Calculated properties

With r2SCAN, we obtain for Mn2N3Sr (space group Cmcm) a volume of the unit cell of 331.4 Å³ and a number of atoms in the cell of 24.

Calculations on CdMgTe4Zn2 (space group Amm2) with r2SCAN yield a volume of the unit cell of 529.7 Å³ and a number of formula units Z of 2.

Calculations on CsMgAgSe2 (space group Cmme) with r2SCAN yield a volume of the unit cell of 610.9 Å³ and a number of formula units Z of 4.

Calculations on TaAg5 (space group P4/mmm) with PBEsol yield a volume of the unit cell (Z = 1) of 100.1 Å³.

Calculations on Cu2MgSSe3Si (space group Cm) with r²SCAN+rVV10 yield a volume of the unit cell of 332.2 Å³, a number of formula units Z of 2 and a volume per atom of 20.76 Å³.

With r2SCAN, we obtain for Nb3Ag5 (space group P4/nmm) a volume of the unit cell of 1411 Å³ and a number of atoms in the cell of 80.

Calculations on MgS3Zn2 (space group Cc) with PET-OMat-S (machine-learned potential) yield a volume of the unit cell (24 atoms) of 507.6 Å³ and a volume per atom of 21.15 Å³.

With r²SCAN+rVV10, we obtain for Cu2Ga4Te7 (space group C2) a volume of the unit cell of 740.7 Å³ and a number of formula units Z of 2.